First-principles data

[r2SCAN] hexagonal Co6HoGe6 in P6/mmm, no. 191: net magnetisation without the 4f contribution = 0.00 μB per formula unit
[r2SCAN] TmZrSb in I4/mmm: net magnetisation without the 4f contribution = 0.19 μB per formula unit, μ₀M (excl. 4f moments) = 0.030 T, P(E_F) in % without 4f magnetic moments = -16